{"formula": "trigonal KTlPaCl6", "sg": "P-31c", "xc": "r2SCAN+rVV10", "electron eff. mass (ab plane) [mₑ]": 29, "electron m* (∥ c) [mₑ]": 27}
{"formula": "monoclinic CaAgZn", "sg": "C2/m", "xc": "r2SCAN meta-GGA", "N(EF) [per eV per atom]": 0.54}